DFT results

| Compound | Space group | Theory | Result |
|---|---|---|---|
| K5AuO2I2 | Pbam | HSE06 | calculated smallest direct gap 3.45 eV; calculated band gap including spin-orbit coupling 3.36 eV; calculated SOC-corrected minimum direct gap 3.39 eV |
| NaFe(SO4)F·2H2O | P21/m | r2SCAN+U | calculated smallest direct gap 3.60 eV |